formula  symmetry  system  functional  remark  result
orthorhombic In2GeS4  Pnma  p-type carriers  HSE06 with spin–orbit coupling  -  maximum PF/τ at 300 K with a Seebeck coefficient of at least 100 μV/K in magnitude 6.0 ×10¹⁰ W/(m K² s)
SrCa2AlO  P4/mmm  -  r2SCAN  -  real part of the relative permittivity at 633 nm 6.6; imaginary relative permittivity (2nk) at 633 nm 9.3
orthorhombic Sc3CuS  Cmcm  -  r2SCAN  -  shortest Sc–S distance 2.52 Å; shortest Sc–Cu distance 2.67 Å
U2VS6  P21/c  -  r2SCAN  -  ρλ figure of merit along the worst transport axis 286 ×10⁻¹⁶ Ω m²; current spin polarization 98 %
tungstenite (tungsten(IV) sulfide)  P63/mmc  C_i  r²SCAN+rVV10 with HSE06 band edges  -  (0/-1) thermodynamic transition level above the valence band edge 0.63 eV; (0/-1) thermodynamic transition level below the conduction band edge 0.95 eV; (-1/-2) thermodynamic transition level above the valence band edge 1.19 eV; (-1/-2) thermodynamic transition level below the conduction band edge 0.39 eV
cubic zinc telluride  F-43m  In_Zn  r²SCAN+rVV10 with HSE06 band edges  -  unpaired electron count at charge +1 0.00; unpaired electron count at charge 0 1; unpaired electron count at charge -1 0.00
LiTl2CdCl5  Cmc21  -  r²SCAN+rVV10  -  electric field gradient Vzz at Li 0.105 ×10²¹ V/m²; Li-site field-gradient asymmetry parameter 0.38; abs(CQ) for Li 0.102 MHz; highest nuclear quadrupole resonance frequency of lithium 0.052 MHz; electric field gradient Vzz at Cd 3.93 ×10²¹ V/m²; Cd-site field-gradient asymmetry parameter 0.81
BaTi4O9  Pmmn  C on O's site, site 2b at 0.25 0.75 0.16  r²SCAN with HSE06 band edges  further charges may be stable  free-to-bound emission linewidth at 300 K (hole capture in charge state -2) 0.61 eV
trigonal CuAuInSb  P3m1  -  r2SCAN  -  bulk modulus 90 GPa
monoclinic MgZr4N6  C2/m  temperature: 300, mass of: Mg, mass: 1.0  Boltzmann equation in r²SCAN, with Mg's mass set to 1  -  wave-like tunneling fraction of the lattice thermal conductivity at 300 K from the Boltzmann transport equation in r2SCAN with the mass of one element altered 6.84 %; r2SCAN BTE 4ph share of heat-carrying phonon scattering at T = 300 K with mass substitution on one element 11.6 %; κ-weighted median phonon MFP at 300 K with mass substitution on one element (Boltzmann transport, r2SCAN meta-GGA) 52.5 nm; lattice thermal conductivity along the a axis at 300 K from the Boltzmann transport equation in r2SCAN with the atomic mass of one element changed 7.90 W m⁻¹ K⁻¹; b-axis lattice thermal conductivity at 300 K (BTE, r2SCAN) with the atomic mass of one element changed 5.92 W m⁻¹ K⁻¹; phonon thermal conductivity in the c direction at 300 K from the BTE with r2SCAN force constants and one element assigned a different mass 7.75 W m⁻¹ K⁻¹
Tl2AlCr2Se6  C2/m  -  r2SCAN  -  shortest Cr–Se distance 2.53 Å; shortest Al–Se distance 2.54 Å; shortest Tl–Se distance 3.18 Å
Bi2Te3  R3m  -  HSE06 with spin–orbit coupling  -  intrinsic conductivity normalised by the relaxation time τ at 300 K 0.028 ×10¹⁸ per Ω m s; intrinsic conductivity normalised by the relaxation time τ at 600 K 0.77 ×10¹⁸ per Ω m s; intrinsic conductivity normalised by the relaxation time τ at 900 K 2.8 ×10¹⁸ per Ω m s